Calculated properties

[r2SCAN with HSE06 band edges] Bi3In5S12 (C2/m), V_S, 4i site at (0.19, 0, 0.35), under the growth conditions most favorable for the defect (remark: further charges may be stable): formation energy with Fermi level at valence band top (charge +2) = -2.30 eV, formation energy with Fermi level at valence band top (charge 0) = 0.90 eV
[r2SCAN+rVV10 with HSE06 band edges] MgZnSe2 (Cm), Mg_Zn, Wyckoff site 2a, (x, y, z) = (0.49, 0, 0.49), atomic chemical potentials minimizing the defect formation energy: formation energy with Fermi level at valence band top (charge 0) = 0.04 eV
[r2SCAN with HSE06 band edges] BaTi2F10 (C2/c), V_F, 8f site at (0.08, 0.36, 0.55), most favorable growth conditions for the defect (remark: further charges may be stable; Its formation energy is below zero at every Fermi level, so either the crystal takes up this defect in bulk, or a competing phase that would limit it isn't listed): formation energy with Fermi level at valence band top (charge +1) = -5.11 eV, formation energy with Fermi level at valence band top (charge 0) = -0.76 eV
[r2SCAN with HSE06 band edges] BaLa2O4 (Pnma), Cl_O, 4c position, (x, y, z) = (0.07, 0.25, 0.58), growth chemical potentials minimizing the defect's E_form (remark: further charges may be stable): formation energy with Fermi level at valence band top (charge +1) = -2.00 eV
[r2SCAN+rVV10 with HSE06 band edges] Cd4TeSe3 (P-43m), H_i, growth conditions giving the lowest defect formation energy: formation energy with Fermi level at valence band top (charge +1) = 0.66 eV, formation energy with Fermi level at valence band top (charge -1) = 3.16 eV
[r2SCAN with HSE06 band edges] La2ScAlO6 (P21/c), Zr_La, growth conditions giving the lowest defect formation energy: formation energy with Fermi level at valence band top (charge +1) = -2.46 eV, formation energy with Fermi level at valence band top (charge 0) = 2.51 eV, formation energy with Fermi level at valence band top (charge -1) = 7.62 eV, formation energy with Fermi level at valence band top (charge -2) = 13.26 eV, formation energy with Fermi level at valence band top (charge -3) = 19.05 eV
[r2SCAN+rVV10 with HSE06 band edges] AgCd2GaSe4 (I-42m), Mg on Ga's site, in the growth that favours it most (remark: further charges may be stable): formation energy with Fermi level at valence band top (charge +1) = 1.89 eV, formation energy with Fermi level at valence band top (charge 0) = 0.99 eV, formation energy with Fermi level at valence band top (charge -1) = 1.30 eV
[r2SCAN with HSE06 band edges] zinc-blende aluminum monophosphide (F-43m), C_P, growth conditions giving the lowest defect formation energy: formation energy with Fermi level at valence band top (charge 0) = 2.23 eV, formation energy with Fermi level at valence band top (charge -1) = 2.37 eV
[r2SCAN+rVV10 with HSE06 band edges] 3R-MoTe2 (R3m), I on Te's site, site 3a at 0 0 0.42, in the growth that favours it most (remark: further charges may be stable): formation energy with Fermi level at valence band top (charge +1) = 0.92 eV, formation energy with Fermi level at valence band top (charge 0) = 2.01 eV
[r2SCAN+rVV10 with HSE06 band edges] stibnite Sb2S3 (Pnma), interstitial H, in the growth that favours it most: formation energy with Fermi level at valence band top (charge +1) = -0.07 eV, formation energy with Fermi level at valence band top (charge -1) = 2.47 eV
[r2SCAN+rVV10 with HSE06 band edges] CdIn4P4Se (R3m), P_Se, growth conditions giving the lowest defect formation energy: formation energy with Fermi level at valence band top (charge +1) = 1.56 eV, formation energy with Fermi level at valence band top (charge 0) = 1.02 eV, formation energy with Fermi level at valence band top (charge -1) = 1.07 eV
[r2SCAN with HSE06 band edges] Cu4Zr7S16 (R3m), N on S's site, site 3a at 0 0 0.43, in the growth that favours it most: formation energy with Fermi level at valence band top (charge +1) = 2.35 eV, formation energy with Fermi level at valence band top (charge 0) = 1.73 eV, formation energy with Fermi level at valence band top (charge -1) = 1.75 eV
[r2SCAN with HSE06 band edges] rock-salt strontium monoxide, S_O, growth conditions giving the lowest defect formation energy (remark: further charges may be stable): formation energy with Fermi level at valence band top (charge 0) = 1.64 eV
[r2SCAN with HSE06 band edges] HgZnS2 (P-4m2), V_Hg, growth conditions giving the lowest defect formation energy (remark: further charges may be stable): formation energy with Fermi level at valence band top (charge +2) = 0.96 eV, formation energy with Fermi level at valence band top (charge 0) = 1.84 eV, formation energy with Fermi level at valence band top (charge -2) = 3.03 eV
[r2SCAN+rVV10 with HSE06 band edges] CdZnTe2 (P3m1), V_Te, 1b position, (x, y, z) = (1/3, 2/3, 0.85), growth chemical potentials giving the defect its lowest E_form (remark: further charges may be stable): formation energy with Fermi level at valence band top (charge +2) = 0.54 eV, formation energy with Fermi level at valence band top (charge 0) = 0.95 eV, formation energy with Fermi level at valence band top (charge -1) = 2.67 eV, formation energy with Fermi level at valence band top (charge -2) = 4.09 eV
[r2SCAN with HSE06 band edges] α-trigermanium tetranitride, O_N, equilibrated with the material's decomposition phases, lattice site 6c (0.0, 0.68, 0.04): formation energy with Fermi level at valence band top (charge +1) = -1.29 eV, formation energy with Fermi level at valence band top (charge -1) = 5.03 eV, formation energy with Fermi level at valence band top (charge -2) = 9.29 eV
[r2SCAN+rVV10 with HSE06 band edges] AgCd2InSe4 (I-42m), In vacancy, in the growth that favours it most (remark: further charges may be stable): formation energy with Fermi level at valence band top (charge -3) = 5.24 eV
[r2SCAN with HSE06 band edges] dysprosium sesquioxide (Dy2O3) (Ia-3), S_O, growth conditions giving the lowest defect formation energy (remark: further charges may be stable): formation energy with Fermi level at valence band top (charge +4) = -2.89 eV, formation energy with Fermi level at valence band top (charge +3) = -1.32 eV, formation energy with Fermi level at valence band top (charge +2) = -1.05 eV, formation energy with Fermi level at valence band top (charge 0) = 2.25 eV, formation energy with Fermi level at valence band top (charge -1) = 7.40 eV
[r2SCAN+rVV10 with HSE06 band edges] SrCa3Te4 (Cmmm), La_Sr, growth conditions giving the lowest defect formation energy: formation energy with Fermi level at valence band top (charge +1) = -1.75 eV, formation energy with Fermi level at valence band top (charge 0) = 0.51 eV
[r2SCAN with HSE06 band edges] orthorhombic strontium tin oxide (Pnma), Cl_O, 4c position, (x, y, z) = (0.49, 0.25, 0.57), growth chemical potentials minimizing the defect's E_form (remark: further charges may be stable): formation energy with Fermi level at valence band top (charge 0) = 3.35 eV
[r2SCAN+rVV10 with HSE06 band edges] Ba2YGaTe5 (Cmc21), V_Ga, growth conditions giving the lowest defect formation energy (remark: further charges may be stable): formation energy with Fermi level at valence band top (charge +1) = 0.52 eV, formation energy with Fermi level at valence band top (charge -1) = 1.75 eV, formation energy with Fermi level at valence band top (charge -2) = 2.84 eV, formation energy with Fermi level at valence band top (charge -3) = 3.78 eV
[r2SCAN with HSE06 band edges] AgMoO2(PO4) (P21/c), F_O, 4e site at (0.04, 0.16, 0.76), most favorable growth conditions for the defect: formation energy with Fermi level at valence band top (charge +1) = -1.80 eV, formation energy with Fermi level at valence band top (charge 0) = 0.23 eV, formation energy with Fermi level at valence band top (charge -1) = 4.48 eV
[r2SCAN+rVV10 with HSE06 band edges] Cd4SeS3 (R3m), V_Se, growth conditions giving the lowest defect formation energy (remark: further charges may be stable): formation energy with Fermi level at valence band top (charge +2) = -0.40 eV, formation energy with Fermi level at valence band top (charge +1) = 0.76 eV, formation energy with Fermi level at valence band top (charge 0) = 0.94 eV
[r2SCAN with HSE06 band edges] AlN (P42/mnm), Al vacancy, in the growth that favours it most: formation energy with Fermi level at valence band top (charge +2) = 6.75 eV, formation energy with Fermi level at valence band top (charge -2) = 11.90 eV, formation energy with Fermi level at valence band top (charge -3) = 15.38 eV